Computed values

With r²SCAN+rVV10, we obtain for triclinic C8H5Cl2NO2S4 [P-1, No. 2] a cell volume V (44 atoms) of 610.3 Å³ and a volume per atom of 13.87 Å³. With PET-MAD-S 1.6 (machine-learned potential), we obtain for HfZr3Nb4N8 [P-6m2] a cell volume V of 180.0 Å³, a number of formula units Z of 1 and a volume per atom of 11.25 Å³. Calculations on trigonal In3P2As [P3m1, No. 156] with GFN1-xTB (tight binding) yield a cell volume V of 162.2 Å³ and a number of formula units Z of 1. Calculations on monoclinic Mg16Fe12Hg [Cm, No. 8] with DFT (PBE) yield a cell volume V of 957.0 Å³ and a number of formula units Z of 2. Calculations on monoclinic NaNd2OsO6 [P21/c, No. 14] with DFT (r2SCAN) yield a cell volume V of 260.6 Å³ and a number of formula units Z of 2. Calculations on Tl2TeBr6 [P4/mnc] with r²SCAN-L yield a cell volume V (18 atoms) of 611.6 Å³. With r²SCAN+rVV10, we obtain for triclinic C2H8ClNOPb [P-1, No. 2] a cell volume V of 347.0 Å³ and a number of formula units Z of 2. Calculations on GeSb2S2Te2 [R3m] with optB88-vdW yield a cell volume V (hexagonal axes) of 603.4 Å³ and a number of formula units Z of 3. Calculations on Rb2TiTe2Se [C2/c] with r²SCAN+rVV10 yield a cell volume V (24 atoms) of 882.7 Å³. With r²SCAN+D3(BJ), we obtain for trigonal NbWSe4 [P-3m1, No. 164] a cell volume V of 255.4 Å³, a number of formula units Z of 2 and a volume per atom of 21.28 Å³. Calculations on La2O3 [Pnma] with DFT (r2SCAN) yield a cell volume V (20 atoms) of 316.9 Å³. Calculations on rhombohedral Y6WO12 [R-3, No. 148] with r²SCAN+rVV10 yield a cell volume V (hexagonal axes, 57 atoms) of 763.2 Å³ and a volume per atom of 13.39 Å³. With DFT (PBEsol), we obtain for In4Ga2P3As3 [Cm] a cell volume V of 597.3 Å³ and a number of atoms in the cell of 24. With DFT (r2SCAN), we obtain for tetragonal HfTi2Al5 [I4/mmm, No. 139] a cell volume V of 262.7 Å³, a number of formula units Z of 2 and a volume per atom of 16.42 Å³. With DFT (r2SCAN), we obtain for orthorhombic RbNa2B6O10Cl [P212121, No. 19] a cell volume V (80 atoms) of 1023 Å³. Calculations on tetragonal Ti2PdAg [P4/mmm, No. 123] with DFT (r2SCAN) yield a cell volume V (Z = 1) of 64.15 Å³ and a volume per atom of 16.04 Å³.